Computed values

r2SCAN run on Cu3As2O8 in P-1, Mo substituting for As, 1 in 4 (remark: not the ground state; doubtful: two programs disagree under PBEsol) finished: total spin magnetic moment of the cell = 5 μB
r2SCAN-L run on ordered In0.25Al0.75N in Cmmm, Cd-for-In substitution (Cd_{In}), sublattice concentration 1/4 (remark: doubtful) finished: total spin magnetic moment of the cell = 0.273 μB, maximum atom-resolved spin moment = 0.032 μB
r2SCAN+D3(BJ) run on NaAg2InCl6 in R3, Cd-for-In substitution (Cd_{In}), 25% Cd substitution (remark: doubtful) finished: total spin magnetic moment of the cell = 0.250 μB, maximum atom-resolved spin moment = 0.035 μB
LDA run on palmierite-type Ba3Nb2O8, H-for-O substitution (H_{O}) (2-fold site), sublattice concentration 1/16 finished: total spin magnetic moment of the cell = 1 μB, maximum atom-resolved spin moment = 0.386 μB
PBEsol run on Gd2O3 (gadolinium sesquioxide) in Ia-3, Ru-for-Gd substitution (Ru_{Gd}) (site 1 of 2), sublattice concentration 1/16 finished: total spin magnetic moment of the cell = 106 μB, maximum atom-resolved spin moment = 6.847 μB
r2SCAN run on LaVO4 in P21/c, Sn substituting for V, 1 in 4 finished: total spin magnetic moment of the cell = 1 μB, maximum atom-resolved spin moment = 0.715 μB
optB88-vdW run on γ-silver sulfoiodide, Te-for-I substitution (Te_{I}), sublattice concentration 1/9 finished: total spin magnetic moment of the cell = 0.975 μB, maximum atom-resolved spin moment = 0.143 μB
r2SCAN run on BaCuP2O7 in P-1, neutral O monovacancy (V_{O}) (site 2 of 7), supercell of 44 atoms finished: total spin magnetic moment of the cell = 4 μB, maximum atom-resolved spin moment = 0.734 μB